First-principles data

## trigonal Hf2Se10V2W in #164
rVV10 results
atomic volume: 23.0 Å^3/atom

## orthorhombic CdPd3 in #25
PET-OMAD-S (machine-learned potential) results
atomic volume: 15.5 Å^3/atom

## orthorhombic Cl5Dy3S2 in #62
r²SCAN results
atomic volume: 23.3 Å^3/atom

## Ce3EuErN5 in R3m
r²SCAN results
atomic volume: 15.9 Å^3/atom

## LiZrNO in Pmmn
GGA-PBEsol results
atomic volume: 10.8 Å^3/atom

## CrB-type GeY, -0.8% biaxial strain in the (001) plane
LDA results
atomic volume: 21.1 Å^3/atom

## monoclinic SSb4SeTe4 in #8
r2SCAN+D3(BJ) results
atomic volume: 30.1 Å^3/atom

## trigonal Ga3Mg4 in #147
r²SCAN results
atomic volume: 19.5 Å^3/atom

## trigonal C3N3Ta4V2 in #156
GGA-PBEsol results
atomic volume: 10.2 Å^3/atom

## NaLiSeO4 in I-4
HSE results
atomic volume: 15.0 Å^3/atom

## orthorhombic Ba3P2 in #62, no spin
r2SCAN+rVV10 results
atomic volume: 34.8 Å^3/atom

## tetragonal CoRu5Ta2 in #139
SevenNet-0 (machine-learned potential) results
atomic volume: 14.5 Å^3/atom